Computed values

BeZnSi₂Sb₄ (space group I-4) by DFT-r2SCAN → cell volume V (Z = 2) 415.8 Å³